Ca<sub>2</sub>La<sub>2</sub>NiO<sub>7</sub> (Pc, no. 7); HSEsol; conventional cell volume 299.0 Å³; number of atoms in the cell 24
HgZnS<sub>2</sub> (R3m, no. 160); GGA-PBEsol; conventional cell volume (hexagonal axes) 266.5 Å³; number of formula units Z 3; volume per atom 22.21 Å³
MgZnSnSe<sub>4</sub> (I-4, no. 82); GGA-PBEsol; conventional cell volume (14 atoms) 370.4 Å³
Cu<sub>2</sub>CdSiTeS<sub>3</sub> (Cm, no. 8); HSE; conventional cell volume 343.0 Å³; number of atoms in the cell 16
Fe<sub>2</sub>Co<sub>3</sub>Al (P-3m1, no. 164); r²SCAN; conventional cell volume (6 atoms) 68.40 Å³
Ni2Fe3 (Immm); GGA-PBEsol; conventional cell volume 108.6 Å³; number of atoms in the cell 10
Ba<sub>8</sub>AgAs<sub>5</sub> (I-4, no. 82); r2SCAN+rVV10; conventional cell volume 987.6 Å³; number of formula units Z 2
LiSi<sub>5</sub>BO<sub>12</sub> (Cc, no. 9); r²SCAN; conventional cell volume 2940 Å³; number of atoms in the cell 152; volume per atom 19.34 Å³
YScZn<sub>2</sub> (Fm-3m, no. 225); vdW-DF3-opt2; conventional cell volume 321.5 Å³; number of formula units Z 4
InGaSbAs (R3m, no. 160); MACE-MPA-0 (machine-learned potential); conventional cell volume (hexagonal axes) 356.8 Å³; number of formula units Z 3; volume per atom 29.73 Å³
rhombohedral antimony selenide; r2SCAN+rVV10; conventional cell volume (hexagonal axes, Z = 3) 408.2 Å³
CsKCuBrCl<sub>6</sub> (I-4m2, no. 119); HSE; conventional cell volume (20 atoms) 627.9 Å³